Calculations on Mg3Sn [P63/mmc] with r2SCAN (remark: metallic, and in good metals electrons carry most of the heat) yield a K/G of 3.19, a speed of longitudinal sound waves of 4.32 km/s, a transverse elastic wave velocity v_t of 2.03 km/s, a mean sound velocity v_m of 2.28 km/s, a Debye temperature (Θ_D) of 242 K and a theoretical minimum κ_L of 0.59 W m-1 K-1.

With r2SCAN, we obtain for tetragonal Y-Hf-Rh compound Y3HfRh4 [P4/mmm, no. 123] (remark: metallic, and in good metals electrons carry most of the heat) a K/G of 3.45, a speed of longitudinal sound waves of 4.44 km/s, a transverse elastic wave velocity v_t of 2.03 km/s, a mean sound velocity v_m of 2.29 km/s, a Debye temperature (Θ_D) of 254 K and a theoretical minimum κ_L of 0.66 W m-1 K-1.

With r2SCAN+rVV10, we obtain for triclinic C32H22Cd2N6O14 [P-1, no. 2] a K/G of 2.29, a speed of longitudinal sound waves of 3.65 km/s, a transverse elastic wave velocity v_t of 1.91 km/s, a mean sound velocity v_m of 2.14 km/s, a Debye temperature (Θ_D) of 290 K and a theoretical minimum κ_L of 0.86 W m-1 K-1.

With r2SCAN+rVV10, we obtain for rhombohedral Cr4SnTe8 (chromium tin telluride) [R-3m, no. 166] (remark: metallic, and in good metals electrons carry most of the heat) a K/G of 1.86, a speed of longitudinal sound waves of 3.09 km/s, a transverse elastic wave velocity v_t of 1.73 km/s, a mean sound velocity v_m of 1.93 km/s, a Debye temperature (Θ_D) of 187 K and a theoretical minimum κ_L of 0.39 W m-1 K-1.